CaAlF5 (P21/c) was studied in DFT-r2SCAN, where its unit cell volume equals 359.8 Å³ and its number of atoms in the cell equals 28.
GeSe (Pmn21) was studied in DFT (LDA) (remark: doubtful), where its unit cell volume equals 85.46 Å³, its number of formula units Z equals 2 and its volume per atom equals 21.37 Å³.
Within PET-OMAD-S+D3(BJ) (machine-learned potential), Cd$_{5}$HgS$_{3}$TeSe$_{2}$ (Pm) is found to have a unit cell volume of 317.6 Å³ and a number of atoms in the cell of 12.
YFeAl2 (Cmcm) was studied in DFT-HSE06, where its unit cell volume (Z = 4) equals 301.1 Å³.
TaCo (Cmcm) was studied in OFR2, where its unit cell volume equals 111.4 Å³ and its number of atoms in the cell equals 8.
Pb$_{2}$SnZrO$_{6}$ (P4/mmm) was studied in DFT-PBEsol, where its unit cell volume equals 138.6 Å³ and its number of formula units Z equals 1.
Ca2Cu2PAs (P-6m2) was studied in PET-MAD-S 1.6 (machine-learned potential), where its unit cell volume equals 114.4 Å³, its number of atoms in the cell equals 6 and its volume per atom equals 19.07 Å³.
Within rigid-ion Morse (force field), MgZnO2 (Pna21) is found to have a unit cell volume of 189.6 Å³ and a number of atoms in the cell of 16.
BaSrGa2Se5 (C2/c) was studied in DFT-r2SCAN, where its unit cell volume (72 atoms) equals 2065 Å³.
Chevrel-phase CuMo$_{6}$Se$_{8}$ was studied in DFT-r2SCAN, where its unit cell volume (hexagonal axes, 45 atoms) equals 925.2 Å³.
Within DFT-PBE, Mg4ZrTiO8 (C2/m) is found to have a unit cell volume (28 atoms) of 328.6 Å³.
Within DFT (LDA), Mg$_{3}$Se$_{2}$Te (Imm2) is found to have a unit cell volume of 329.3 Å³ and a number of formula units Z of 2.